First-principles data

formula; space group; theory; result
Cs2NaLiS2; P-4m2; vdW-DF-cx; "conventional cell volume 165.6 Å³; number of formula units Z 1"
Ta2Ti4C3; P3m1; SevenNet-0 (machine-learned potential); "conventional cell volume 120.7 Å³; number of atoms in the cell 9; volume per atom 13.42 Å³"
NbNi2Si; Fm-3m; DFT (LDA); "conventional cell volume (16 atoms) 194.3 Å³; volume per atom 12.15 Å³"
TlCu(CO3)(OH); P6_3/m; r2SCAN+rVV10; conventional cell volume (Z = 6) 609.6 Å³
Cd2In2Se5; R3m; r2SCAN+U+rVV10; "conventional cell volume (hexagonal axes) 2983 Å³; number of atoms in the cell 108"
Fe3CoPdNi; Amm2; PET-OMat-S (machine-learned potential); "conventional cell volume 145.8 Å³; number of formula units Z 2"
Ti2Ta3V3; Immm; DFT-r2SCAN; "conventional cell volume 257.4 Å³; number of atoms in the cell 16"
GeSO4; Pnma; r2SCANh; conventional cell volume (Z = 4) 333.8 Å³
Hf2NiGe2; C2/m; DFT-PBEsol; "conventional cell volume (Z = 4) 321.6 Å³; volume per atom 16.08 Å³"
TiV2C3; C2/m; DFT-r2SCAN; "conventional cell volume 222.5 Å³; number of formula units Z 4; volume per atom 9.270 Å³"
TiW2O8; P-3m1; rev-vdW-DF2; conventional cell volume (11 atoms) 168.7 Å³
NbW2Mo9; Immm; DFT-HSE06; "conventional cell volume (Z = 2) 375.6 Å³; volume per atom 15.65 Å³"
HfGeSi4O12; C2; DFT-PBEsol; conventional cell volume (36 atoms) 509.4 Å³
diphosphorus triselenide; P2_1/c; PBE+D3; "conventional cell volume 518.4 Å³; number of atoms in the cell 20"
Cs2K2V3F10; C2/m; r2SCAN+U; conventional cell volume (Z = 2) 586.8 Å³
Tl2VF6; Fm-3m; MACE-MPA-0 (machine-learned potential); conventional cell volume (36 atoms) 691.8 Å³